Cs2Se, (010) surface slab, about 10 Å thick, with K for the outermost Cs / r2SCAN / CBM depth below vacuum 1.14 eV
Na2CdTiO4 (I-4), (100) surface, 7.6 Å film / r2SCAN+D3(BJ)-ATM / CBM depth below vacuum 3.08 eV
orthorhombic Li2CuO2 (Immm), (1 0 1) surface plane, top layer Li, then O, from the bulk band edges / r2SCAN / CBM depth below vacuum 3.35 eV
cubic Ca3AsN, (1 0 0) surface plane, top layer a half-occupied layer of Ca2N, then CaAs, from the bulk band edges / r2SCAN / CBM depth below vacuum 1.15 eV
trigonal LiPdGaF6 (P-31c), (10-10) surface plane, top layer a half-occupied layer of Pd2F4, then LiGaF4, from the bulk band edges / r2SCAN / CBM depth below vacuum 5.32 eV
LaOBr, (101) film, about 14 Å thick, with Bi for the outermost La / HSEsol / CBM depth below vacuum 2.87 eV
tetragonal ordered Mg0.25Cd0.25Zn0.5Te (I-42m), (0 0 1) surface plane, top layer a half-occupied layer of Zn, then 2 Te, from the bulk band edges / HSE06 / CBM depth below vacuum 3.45 eV
monoclinic CH3NH3AsO2·H2O (P21), (1 0 1) surface plane, top layer H (out of HN), then O, a half-occupied layer of H, 2 H, O, 2 H, HN and C, from the bulk band edges / r2SCAN+rVV10 / CBM depth below vacuum 0.49 eV
rhombohedral RbGdS2 (R-3m), (10-14) surface plane, top layer S, then RbGd, from the bulk band edges / HSE06 / CBM depth below vacuum 1.99 eV
Ca2MgSb2 (Cmc21), (100) surface, ending in Ca2MgSb2 over Ca2MgSb2, from the bulk band edges / HSE06 / CBM depth below vacuum 3.11 eV
orthorhombic SrLa3MgAlO8 (Amm2), (1 0 0) surface plane, top layer a half-occupied layer of O, then SrLaAlO2, from the bulk band edges / r2SCAN / CBM depth below vacuum 2.59 eV
orthorhombic CsSeCN (Pnma), (0 0 1) surface plane, top layer Se, then Cs, from the bulk band edges / r2SCAN+rVV10 / CBM depth below vacuum 1.16 eV
monoclinic ordered In0.625Ga0.375Te0.5Se0.5 (Cm), 2D sheet, 2 layers / r2SCAN+D3(BJ) (remark: doubtful) / CBM depth below vacuum 4.24 eV
monoclinic ordered Hf0.6Zr0.4S1.6Te0.4 (Cm), 2D sheet, 2 layers / r2SCAN+D3(BJ) / CBM depth below vacuum 5.08 eV
rhombohedral Ba4HfO6 (R-3c), (11-20) surface plane, top layer 2 Ba, then 2 O, from the bulk band edges / r2SCAN / CBM depth below vacuum 0.02 eV
monoclinic SrFeP2O7 (P21/c), (0 0 1) surface plane, top layer O, then Sr, from the bulk band edges / r2SCAN+U / CBM depth below vacuum 2.02 eV
monoclinic ordered AgTe0.5Se0.5S (Cc), (0 1 0) surface plane, top layer S, then Ag, from the bulk band edges / HSE06 / CBM depth below vacuum 4.37 eV
monoclinic SrLaBi2S6 (P21/c), (0 0 1) surface plane, top layer Bi (out of BiS), then S, S (out of BiS) and Sr, from the bulk band edges / r2SCAN+rVV10 / CBM depth below vacuum 3.23 eV
monoclinic Li2CaI4 (C2/m), (1 1 0) surface plane, 13.0 Å film / r2SCAN / CBM depth below vacuum 2.42 eV
Pb4SnSe2Te3 (I4mm), (100) surface, 6.7 Å film / HSE06 / CBM depth below vacuum 3.96 eV
trigonal Pb2Bi2S5 (P-3m1), 2D sheet, 1 layer / LAK / CBM depth below vacuum 4.90 eV
Na2AgAs (Cmcm), (110) surface, ending in Na over As, from the bulk band edges / HSE06 / CBM depth below vacuum 2.12 eV
monoclinic ordered Cd0.75Zn0.25S0.75Te0.25 (Cm), (0 1 0) surface plane, 4.1 Å film / EV93 / CBM depth below vacuum 2.99 eV
tetragonal Mg2TiO4 (P4122), (1 0 0) surface plane, top layer 2 O, then 2 Ti, from the bulk band edges / r2SCAN / CBM depth below vacuum 3.41 eV